Compound & Space group & Functional & Refractive index in the long-wavelength limit & Electronic contribution to the dielectric constant & n(589 nm) & Long-wavelength refractive-index anisotropy & Birefringence (λ = 589 nm) & Direct absorption edge (α = 1 μm⁻¹) [eV] \\
\hline
BaPbMnSe3 & Cmcm & r²SCAN+rVV10 shifted to the HSE06 gap & 2.69 & 7.23 & 3.00 & 0.140 & 0.344 & 2.21 \\